BiNiV2O8 (space group P-3m1, #164) by r2SCAN+U → nearest-neighbour bond length d(V–O) 1.61 Å, nearest-neighbour bond length d(Ni–O) 2.04 Å, nearest-neighbour bond length d(Bi–O) 2.29 Å